First-principles data

| compound | space group | case | functional | remark | result |
|---|---|---|---|---|---|
| amorphous SiN0.724 (2.301 g/cm3) | - | - | DFT-r2SCAN | a learned potential made the glass | static relative permittivity εr 10.563 |
| monoclinic lanthanum tantalate | P2_1/c, #14 | interstitial Ta (Ta_i) | DD-RSH-CAM | further charges may be stable | charge-state transition level (+5/+3) referenced to the VBM 4.55 eV; charge-state transition level (+5/+3) under the CBM 1.63 eV; charge-state transition level (+3/+1) referenced to the VBM 5.15 eV; charge-state transition level (+3/+1) under the CBM 1.03 eV |
| ErPN2 | P2_1/m, #11 | - | DFT-r2SCAN | - | hole eff. mass (b direction) 0.21 m_0; hole band mass in a direction inclined at 6° to [100] 0.62 m_0; hole effective mass at 6 degrees from the direction perpendicular to the ab plane 12 m_0 |
| Al6CoGe2(10-10) surface | P-62m, #189 | 23.0 Å film | DFT-r2SCAN | - | electron work function 3.99 eV |